ReIr₈ (I4/mmm, no. 139) / PET-OMat-S (machine-learned potential) / cell volume V 262.0 Å³ / number of formula units Z 2
ReGaSi (Fdd2, no. 43) / r2SCAN+rVV10 / unit cell volume (24 atoms) 324.0 Å³
Na₄SrSI₄ (P4₂/m, no. 84) / r²SCAN / cell volume V (40 atoms) 1292 Å³ / volume per atom 32.30 Å³
CsTiTaO5 (C2/m) / r²SCAN / unit cell volume (32 atoms) 502.4 Å³